First-principles data

Task: estimate the DFT (r2SCAN) result for YRh5In4 in P4/mmm.
Answer: plasma frequency 3.75 eV, Fermi-surface rms average of vF 3.99 ×10⁵ m/s, ρλ 16.5 ×10⁻¹⁶ Ω m², lowest free-carrier plasma energy 3.20 eV, largest principal plasma frequency 4.00 eV and electrical resistivity times electron mean free path (ρ·λ) for transport along the best axis 13.2 ×10⁻¹⁶ Ω m²

Q: What does DFT (r2SCAN) give for Pt5Cu2In in Pbam?
A: The atomic volume is 14.9 A^3/atom.

Task: estimate the DFT (PBEsol) result for LiBiCl6 in P312.
Answer: minimum optical phonon frequency ω_min at the Γ point (imaginary modes negative) 51.93 cm-1

Q: What does PBE0 give for RbTlEr4Ta2W4O24 in P-1?
A: The optical dielectric constant is 2.71, the wavenumber of the lowest optical phonon at the Γ point is 24 cm-1 and the frequency of the highest optical mode at the Γ point (LO–TO splitting included) is 1021 cm-1.

Task: estimate the the study of a defect (r2SCAN, against HSE06's band edges) result for an O monovacancy in hafnon (HfSiO4).
Answer: formation energy of the defect with the Fermi level at mid-gap, under growth conditions that favour it 1.52 eV

Q: What does DFT (r2SCAN) give for Co2Ge3O8 in C2/m?
A: The formation enthalpy is -1.57 eV atom⁻¹.

Q: What does hybrid DFT (HSE06) give for Sr3PbBr8 in C222?
A: The calculated minimum direct energy gap is 5.06 eV, the calculated band-gap energy (incl. SOC) is 4.12 eV and the calculated min. direct gap (incl. SOC) is 4.24 eV.

Task: estimate the DFT (r2SCAN) result for β-PtO2 in Pnnm.
Answer: atomic volume 10.8 A^3/atom

Q: What does r2SCAN+rVV10 give for C8H8N6O12 in P-1?
A: The C–H nearest-neighbor distance is 1.09 Å, the C–O nearest-neighbor distance is 1.20 Å, the O–N nearest-neighbor distance is 1.20 Å, the C–N nearest-neighbor distance is 1.27 Å, the shortest N–N bond length is 1.38 Å and the shortest C–C bond length is 1.48 Å.

Q: What does r2SCAN+rVV10 with HSE06 band edges give for monolayer PtSe2 on NbSe2 (remark: this method failed a lab check: a barrier's change between two contacts, against spectra)?
A: The n-type Schottky barrier height is 1.31 eV and the p-type Schottky barrier height is 0.434 eV.

Task: estimate the DFT (r2SCAN) result for Y2C in P63/mmc.
Answer: optical reflectivity R at 450 nm 37 %, optical reflectivity R at 550 nm 36 %, optical reflectivity R at 633 nm 36 % and optical reflectivity R at 650 nm 36 %

Q: What does r2SCAN+rVV10 give for the TaN(10-10) (P-6m2)/La10Si8O3(10-10) (P6/mmm) interface?
A: The separation work is 1.83 J m-2, the shortest film–substrate distance is 1.86 Å and the contact potential difference V_CPD is 2.44 eV.